Calculated properties

| formula | symmetry | method | atomisation energy per atom calculated with diffusion QMC [eV atom⁻¹] |
|---|---|---|---|
| Rb2Te2 | Pbam | diffusion Monte Carlo on cohesion (with LDA's fixed nodes) | 2.67 |
| BaMg2P2 | P-3m1 | diffusion Monte Carlo on cohesion (with LDA's fixed nodes) | 3.45 |